First-principles data

Rb$_{3}$LiMg$_{4}$Te$_{4}$Br$_{4}$ (space group P$\bar{4}$3m)
functional: r2SCAN+rVV10
magnetic moment: 0.00 μB/formula unit

Y$_{3}$Ge$_{5}$ (space group P$\bar{6}$2m)
functional: DFT-r2SCAN
net moment: 0.00 μB/formula unit

Ca2Pd2Bi (space group P4/mbm)
functional: DFT-r2SCAN
total spin moment per formula unit: 0.00 μB

MgCu$_{5}$O$_{6}$ (space group P3m1)
functional: DFT-PBE
remark: another spin order may be lower
magnetic moment: 1.67 μB/formula unit

Mg$_{9}$Co$_{3}$Ga$_{4}$O$_{9}$ (space group P4/mmm)
functional: DFT-r2SCAN
remark: the magnetic order is undecided
net magnetic moment: 0.72 μB per formula unit

CuMgCoO$_{3}$ (space group P2$_{1}$/c)
functional: r2SCAN+U
remark: the magnetic order is undecided
net magnetic moment: 2.00 μB/formula unit

La$_{4}$Ru$_{3}$ (space group I$\bar{4}$3d)
functional: DFT-r2SCAN
magnetic moment: 0.00 μB per formula unit

CuIrO$_{2}$ (space group P6$_{3}$/mmc)
functional: DFT-r2SCAN
M$_{tot}$ per f.u.: 0.00 μB

RbYCuN$_{2}$ (space group P$\bar{4}$m2)
functional: DFT-PBE
remark: another spin order may be lower
magnetic moment: 0.89 μB/formula unit

Zr$_{2}$CrFe$_{3}$ (space group R$\bar{3}$m)
functional: mTASK
remark: not the ground state
magnetic moment: 8.05 μB/formula unit

Hf$_{13}$Mo$_{3}$N$_{16}$ (space group Cmmm)
functional: DFT-r2SCAN
magnetic moment: 0.00 μB/formula unit

orthorhombic ZnGeN$_{2}$
functional: r2SCANh
magnetic moment: 0.00 μB/formula unit

YAlH$_{6}$ (space group R$\bar{3}$m)
functional: DFT-r2SCAN
magnetic moment: 0.00 μB per formula unit

NiPt (space group P2/m)
functional: DFT-r2SCAN
magnetic moment per formula unit: 1.15 μB

chalcopyrite AgAlSe$_{2}$ (space group I$\bar{4}$2d)
functional: DFT-r2SCAN
total spin moment: 0.00 μB/formula unit

Cs$_{4}$PbO$_{4}$ (space group Cmcm)
functional: DFT-r2SCAN
net moment per formula unit: 0.00 μB